DFT results

Formula; Symmetry; Theory; Result
Na3Cr3SiS8; R-3m; DFT-r2SCAN; TCW -11 K
Hg4Ti2Te3S; P-3m1; DFT-r2SCAN; "mass density 7.69 g/cm³; E_hull (compound itself excluded from the hull) 72 meV atom⁻¹; atomisation energy per atom 2.65 eV per atom; N(EF) 0.30 per eV per atom"